Calculations on Hf2GeAs3 [P-4m2] with SG4 yield a unit cell volume (6 atoms) of 108.3 Å³.
With r²SCAN+rVV10, we obtain for Zr3Fe4Si4 [Immm, No. 71] a volume of the unit cell (Z = 2) of 321.9 Å³.
With PBEsol, we obtain for Mg4Pt2GaGe [P-6m2, No. 187] a cell volume (8 atoms) of 140.3 Å³ and a volume per atom of 17.53 Å³.
Calculations on ScIn3Bi2O4 [Amm2, No. 38] with MACE-MPA-0 (machine-learned potential) yield a unit-cell volume of 386.6 Å³ and a number of formula units Z of 2.
With r²SCAN+U, we obtain for Mg2FeGaAl2O8 [P2221, No. 17] a volume of the unit cell of 280.3 Å³, a number of formula units Z of 2 and a volume per atom of 10.01 Å³.
With MACE-MPA-0 (machine-learned potential), we obtain for Ti6WCo5 [Immm] a unit cell volume of 328.5 Å³ and a number of formula units Z of 2.
Calculations on CdGeO3 [R-3c, No. 167] with PBEsol yield a unit-cell volume (hexagonal axes, Z = 6) of 312.1 Å³.
With r2SCAN, we obtain for rock salt CdTe [Fm-3m, No. 225] a unit cell volume of 225.3 Å³ and a number of atoms in the cell of 8.